Calculated properties

silver indium telluride (AgIn3Te4) (P-4m2, #115) by r2SCAN+rVV10 → energy above hull 134 meV/atom, cohesive energy 2.89 eV/atom, density 5.36 g/cm³, formation energy with spin-orbit coupling -0.242 eV/atom
RbUI2Br8 (P-1) by r2SCAN+rVV10 → energy above hull 36 meV/atom, cohesive energy 2.87 eV/atom, density 4.55 g/cm³, formation energy with spin-orbit coupling -1.079 eV/atom
iron oxide (Fe11O12) (P-1, #2) by r2SCAN+U → energy above hull 40 meV/atom, density 5.63 g/cm³
gallium aluminum telluride (GaAl2Te3) (C2/m, #12) by r2SCAN+rVV10 → energy above hull 2 meV/atom, cohesive energy 3.44 eV/atom, density 4.50 g/cm³, formation energy with spin-orbit coupling -0.431 eV/atom